compound  space group  functional  result
PtPd3Rb2O6  #166  r²SCAN  nearest neighbours (Pd–O) 2.04 Å; nearest neighbours (Pt–O) 2.05 Å; nearest neighbours (Rb–O) 2.79 Å
BaGdCuTe3  Cmcm  r2SCAN+rVV10  nearest neighbours (Cu–Te) 2.64 Å; nearest neighbours (Gd–Te) 3.04 Å; nearest neighbours (Ba–Te) 3.46 Å
Bi2Zr8S  #12  r²SCAN  nearest neighbours (Zr–S) 2.59 Å; nearest neighbours (Zr–Zr) 2.85 Å; nearest neighbours (Zr–Bi) 3.00 Å
FeSbTe  Pmn21  r²SCAN  nearest neighbours (Fe–Sb) 2.56 Å; nearest neighbours (Fe–Te) 2.56 Å